Calculations on YCdInS4 in Imma with r2SCAN shifted to the HSE06 gap yield a n (E ∥ a, λ = 589 nm) of 2.61, a refractive index along the b axis at 589 nm of 2.66 and an index of refraction along c at a wavelength of 589 nm of 2.61.

With r2SCAN shifted to the HSE06 gap, we obtain for CaZr2F10 in C2/c a refractive index along a* (λ = 589 nm) of 1.50, an index of refraction along c at a wavelength of 589 nm of 1.51 and a refractive index along the b axis at 589 nm of 1.52.

Calculations on Tl3CePm2S6 in C2/m with r2SCAN+rVV10 shifted to the HSE06 gap yield a n (E ∥ a, λ = 589 nm) of 2.46, a refractive index along the b axis at 589 nm of 2.46 and a RI (λ = 589 nm, ⊥ ab plane) of 2.48.

Calculations on Na2CdGe2Se6 in Cc with r2SCAN+rVV10 shifted to the HSE06 gap yield a 589 nm refractive index for polarization 26° off the c-axis of 2.54, a refractive index at 589 nm for light polarized at 35° to a of 2.58 and a refractive index along the b axis at 589 nm of 2.59.